Simulation summary

Crystal & Symmetry & Functional & Result \\
\hline
Cd3Hg2ZnSe6 & P3m1 & DFT (PBEsol) & unit-cell volume 329.0 Å³; number of formula units Z 1 \\
SmFe9Zn2 & P63/mmc & DFT (PBE) & unit-cell volume (24 atoms) 328.1 Å³ \\
Pt₄B & P4/nmm & r2SCAN meta-GGA & unit-cell volume (Z = 2) 139.2 Å³; volume per atom 13.92 Å³ \\
CsNa2 & I4/mcm & r2SCAN meta-GGA & unit-cell volume (Z = 8) 1513 Å³ \\
Mg₂SnZn₂O₅ & R3m & MACE-MPA-0 (machine-learned potential) & unit-cell volume (hexagonal axes) 405.1 Å³; number of formula units Z 3 \\
Sc₅Al₂P₇ & C2/m & SevenNet-l3i5 (machine-learned potential) & unit-cell volume 506.4 Å³; number of formula units Z 2 \\
Cu₅Zn₅Ga₂ & R-3m & r2SCAN meta-GGA & unit-cell volume (hexagonal axes, 36 atoms) 492.1 Å³; volume per atom 13.67 Å³ \\
Sn₂(SO₄)F₂ & P2 & r2SCAN+rVV10 & unit-cell volume 136.1 Å³; number of atoms in the cell 9 \\
HfNiSi4 & C2/m & PET-OMat-S (machine-learned potential) & unit-cell volume 188.1 Å³; number of formula units Z 2 \\
AgBSe₂ & I-42d & r2SCAN+rVV10 & unit-cell volume 301.5 Å³; number of formula units Z 4 \\
SnGe2Te3 & P21/m & MACE-MPA-0 (machine-learned potential) & unit-cell volume 385.9 Å³; number of atoms in the cell 12 \\
In₂TaO₅ & Cmmm & r2SCAN meta-GGA & unit-cell volume (32 atoms) 514.2 Å³; volume per atom 16.07 Å³ \\
HgGeMoBr₆ & P-1 & r2SCAN+rVV10 & unit-cell volume (Z = 8) 2142 Å³; volume per atom 29.75 Å³ \\
Zr4Si4Se3S & I4mm & DFT-LDA & unit-cell volume 416.1 Å³; number of atoms in the cell 24 \\
Ta2Pt3 & Fmmm & MACE-MPA-0 (machine-learned potential) & unit-cell volume 326.4 Å³; number of formula units Z 4 \\
C15 GdFe₂ & Fd-3m & AM05 & unit-cell volume (24 atoms) 360.7 Å³ \\
In₃AlBi₄ & P3m1 & DFT (PBEsol) & unit-cell volume 291.0 Å³; number of formula units Z 1 \\
PbGe7 & I-42m & r2SCAN meta-GGA & unit-cell volume 397.4 Å³; number of atoms in the cell 16; volume per atom 24.84 Å³ \\
MgCdO₂ & R3m & HSE06 hybrid DFT & unit-cell volume (hexagonal axes) 168.9 Å³; number of formula units Z 3; volume per atom 14.07 Å³ \\
Ag₁₀Te₄SeS & C2 & PET-OMAD-S (machine-learned potential) & unit-cell volume (32 atoms) 784.4 Å³; volume per atom 24.51 Å³ \\
Hf4Si2CN & P-3m1 & revTPSS & unit-cell volume (Z = 1) 119.1 Å³ \\
AlB2N2P & I-4m2 & PET-OMAD-S (machine-learned potential) & unit-cell volume 112.1 Å³; number of formula units Z 2; volume per atom 9.342 Å³ \\
Ba₄Au₄BiSb₃ & P-43m & r2SCAN meta-GGA & unit-cell volume (Z = 1) 392.2 Å³; volume per atom 32.68 Å³ \\
Ba₂Al₂Te₅ & Pc & r2SCAN meta-GGA & unit-cell volume 1340 Å³; number of atoms in the cell 36 \\
C₄H₁₀N₂O₁₀Zn & C2/c & r2SCAN+rVV10 & unit-cell volume 942.8 Å³; number of atoms in the cell 108 \\
CoPtAl₂ & P4/mmm & CHGNet 0.3.0 (machine-learned potential) & unit-cell volume 52.68 Å³; number of formula units Z 1 \\
CsCu₃Se₃ & Pm-3n & r2SCAN+rVV10 & unit-cell volume 312.8 Å³; number of atoms in the cell 14 \\
Ac₄NiMn₃O₁₂ & C2/m & r2SCAN+U & unit-cell volume 495.2 Å³; number of atoms in the cell 40; volume per atom 12.38 Å³ \\
rutile SnO₂ & - & DFT (PBEsol) & unit-cell volume (Z = 2) 73.52 Å³ \\
TiVTe₄ & P2/m & PBE+D3(BJ) & unit-cell volume (Z = 1) 146.4 Å³; volume per atom 24.39 Å³ \\
Ni₄Co₄Ga₃O₁₆ & P-4m2 & r2SCAN meta-GGA & unit-cell volume (Z = 1) 263.8 Å³ \\
Hf₂ZrGe₃Sb₂Te & P4/nmm & r2SCAN+rVV10 & unit-cell volume (Z = 2) 375.7 Å³ \\